Pd₂O(SO₄) (No. 88) by r²SCAN → conventional cell volume 384.6 Å³, number of formula units Z 4, volume per atom 12.02 Å³
Mg₂₈CdZn₂SnO₃₂ (No. 139) by r2SCANh → conventional cell volume (Z = 2) 1240 Å³
HfNb3C4 (Pmmn) by MACE-MPA-0 (machine-learned potential) → conventional cell volume 185.5 Å³, number of formula units Z 2, volume per atom 11.59 Å³
PdAlTe₂ (No. 160) by r2SCAN+rVV10 → conventional cell volume (hexagonal axes) 304.9 Å³, number of formula units Z 3
FeCoPd₂ (No. 47) by EAM (force field) → conventional cell volume (4 atoms) 52.98 Å³
CaPb2O2Br2 (C2/m) by r2SCAN+rVV10 → conventional cell volume 332.8 Å³, number of atoms in the cell 14
NiIn₂ (No. 123) by PBEsol → conventional cell volume 57.56 Å³, number of atoms in the cell 3
sodium orthovanadate (No. 31) by r²SCAN → conventional cell volume 235.2 Å³, number of atoms in the cell 16, volume per atom 14.70 Å³
Nb₃CrAl₂C₂ (No. 156) by HSE06 → conventional cell volume (8 atoms) 107.8 Å³
LaY₂HfO (No. 123) by LDA → conventional cell volume 109.3 Å³, number of atoms in the cell 5
Ni3CuPt2 (C2/m) by HSE06 → conventional cell volume (12 atoms) 157.3 Å³
HfGe₃O₈ (No. 65) by PBEsol → conventional cell volume 245.3 Å³, number of atoms in the cell 24, volume per atom 10.22 Å³